We ran r²SCAN+rVV10 on P63/mmc V2AlC(0001) on F-43m AlAs(110) (remark: this method failed a lab check: work of separation) and found that its work of separation W_sep is 2.88 J/m². We ran r²SCAN+rVV10 on F-43m InAs(110) on Fm-3m GeTe(100), fit 3 and found that its work of separation W_sep is 0.622 J/m², its shortest interfacial contact distance is 2.59 Å and its dipole-induced potential shift at the interface is 0.123 eV. We ran r²SCAN+rVV10 on Im-3m Na(100) on Pnma SrNbO3(010) and found that its work of separation W_sep is 0.969 J/m², its shortest interfacial contact distance is 2.53 Å and its Φ(film) − Φ(substrate) is 0.722 eV. When P42/mnm RuO2(110) on R-3m MoB2(10-14) is calculated with r²SCAN+rVV10, the work of separation W_sep is 3.12 J/m², the shortest interfacial contact distance is 1.38 Å and the Φ(film) − Φ(substrate) is 0.65 eV. We ran r²SCAN+rVV10 on a film of SrO(100) (Fm-3m) on Te(10-10) (P3121) and found that its work of separation W_sep is 0.443 J/m², its shortest interfacial contact distance is 2.24 Å and its dipole-induced potential shift at the interface is -1.59 eV. We ran r²SCAN+rVV10 on Os(0001) on KBr(110) (rock salt structure) (remark: this method failed a lab check: a work of adhesion's change between two substrates) and found that its work of separation W_sep is 0.570 J/m², its W_adh (upper limit 2 × metal surface energy) is 0.567 J/m² and its contact angle θ is 148 degrees. We ran r²SCAN+rVV10 on a film of NdTe(100) (Fm-3m) on TaN(10-10) (P-6m2) and found that its work of separation W_sep is 1.75 J/m², its shortest interfacial contact distance is 2.55 Å and its Φ(film) − Φ(substrate) is -2.56 eV. We ran r²SCAN+rVV10 on a film of Bi2Se3(0001) (R-3m) on Ge2As2Te5(0001) (P-3m1) and found that its work of separation W_sep is 0.328 J/m² and its shortest interfacial contact distance is 3.75 Å. When a film of HfH2(101) (I4/mmm) on ZrH2(101) (I4/mmm) is calculated with r²SCAN+rVV10, the work of separation W_sep is 3.24 J/m², the shortest interfacial contact distance is 2.03 Å and the Φ(film) − Φ(substrate) is -0.118 eV. When a film of Au(111) (Fm-3m) on TaRuSb(110) (F-43m) is calculated with r²SCAN+rVV10 (remark: this method failed a lab check: work of separation), the work of separation W_sep is 2.73 J/m². When a film of Si3N4(10-10) (P31c) on SrMg2As2(0001) (P-3m1) is calculated with r²SCAN+rVV10, the work of separation W_sep is 1.78 J/m², the shortest interfacial contact distance is 2.00 Å and the dipole-induced potential shift at the interface is 0.65 eV. We ran r²SCAN+rVV10 on P63/m PrBr3(10-10) on I41/a SrZnF4(112) and found that its work of separation W_sep is 0.636 J/m², its shortest interfacial contact distance is 2.16 Å and its dipole-induced potential shift at the interface is 0.834 eV.